{"formula": "CaCdO₂", "sg": "Pnma", "xc": "PBEsol", "remark": "doubtful", "static relative permittivity": 20.3}
{"formula": "ordered SrSe₀.₈Te₀.₂", "sg": "Immm", "case": "+1.2% uniaxial deformation along [001]", "xc": "r2SCAN", "static relative permittivity": 11.0}
{"formula": "Ba2VS3F2", "sg": "Pnma", "xc": "r2SCAN and HSE06", "static relative permittivity": 10.0}
{"formula": "Rb₂LiPO₄", "sg": "Cmc2₁", "xc": "r2SCAN", "static relative permittivity": 6.8}
{"formula": "Ba₂MgSe₃", "sg": "Pnma", "xc": "r2SCAN and r2SCAN+rVV10", "static relative permittivity": 11.1}
{"formula": "Pb₂CdS₃", "sg": "P3̄m1", "xc": "PBEsol", "remark": "doubtful", "static relative permittivity": 77.6}
{"formula": "VBiO₅", "sg": "C2/c", "xc": "r2SCAN", "static relative permittivity": 12.8}
{"formula": "jeppeite (K₂Ti₆O₁₃)", "xc": "r2SCAN", "static relative permittivity": 33.1}
{"formula": "PbB₂SnO₆", "sg": "R3̄", "case": "+3% uniaxial deformation along [0001]", "xc": "PBEsol", "static relative permittivity": 15.9}
{"formula": "Sc2HfO5", "sg": "P-1", "xc": "r2SCAN", "static relative permittivity": 20.1}
{"formula": "Lu2MoO6", "sg": "I-42m", "xc": "r2SCAN", "static relative permittivity": 11.7}
{"formula": "C4H8Cl2CoO2", "sg": "C2/c", "xc": "r2SCAN+rVV10 and HSE06", "static relative permittivity": 4.0}
{"formula": "MgGa₂HfO₆", "sg": "R3", "xc": "r2SCAN+D3(BJ)", "static relative permittivity": 14.6}
{"formula": "SrCd₂As₂", "sg": "P3̄m1", "xc": "r2SCAN and r2SCAN+rVV10", "static relative permittivity": 19.2}
{"formula": "V2O3(SeO4)2", "sg": "C2/c", "xc": "r2SCAN", "static relative permittivity": 12.8}
{"formula": "BaZn₂Ti₂O₇", "sg": "Imm2", "xc": "r2SCAN", "static relative permittivity": 22.4}
{"formula": "LiZn₂InO₄", "sg": "I4̄2m", "xc": "PBEsol", "remark": "doubtful", "static relative permittivity": 9.3}
{"formula": "CsH₃P₂O₆", "sg": "P1̄", "xc": "r2SCAN", "static relative permittivity": 7.9}
{"formula": "MgTe", "sg": "P4₂/mnm", "case": "under an applied pressure of 1.5 GPa", "xc": "LDA", "static relative permittivity": 7.5, "expt.": "MgTe (β, wurtzite, P63mc) at ambient pressure: static permittivity 6.1"}
{"formula": "Ca₃SnH₂", "sg": "Cmcm", "xc": "r2SCAN", "static relative permittivity": 23.0}
{"formula": "ordered Sn₀.₅GeSi₁.₅N₄", "sg": "Cc", "xc": "PBEsol", "static relative permittivity": 9.9}
{"formula": "ordered Ge₀.₅Si₀.₅O₂", "sg": "Pmmm", "xc": "PBEsol", "static relative permittivity": 12.9}
{"formula": "K₂MgH₃F", "sg": "Immm", "case": "under an applied pressure of 3 GPa", "xc": "r2SCAN+D4", "static relative permittivity": 6.1}
{"formula": "KNa₂POS₃", "sg": "Cm", "xc": "PBEsol", "static relative permittivity": 7.8}
{"formula": "K3Ag3AsP", "sg": "R3m", "xc": "r2SCAN", "static relative permittivity": 12.2}
{"formula": "CdVO₃", "sg": "Pnma", "xc": "r2SCAN+U, with HSE06's ε∞", "static relative permittivity": 9.5}
{"formula": "K₂PbO₃", "sg": "Cmc2₁", "xc": "r2SCAN", "static relative permittivity": 8.5}
{"formula": "CaLaFeCrO₆", "sg": "Pc", "xc": "r2SCAN+U and HSE06", "static relative permittivity": 42.3}
{"formula": "AuSiP", "sg": "R3m", "xc": "r2SCAN", "static relative permittivity": 12.6}
{"formula": "CoAlCr₄S₈", "sg": "F4̄3m", "xc": "r2SCAN and HSE06", "static relative permittivity": 12.1}
{"formula": "BaO₄IBr", "sg": "Aea2", "xc": "r2SCAN+D3(BJ)-ATM", "static relative permittivity": 7.0}
{"formula": "Li₈SF₆", "sg": "R3̄", "xc": "PBEsol", "static relative permittivity": 7.0}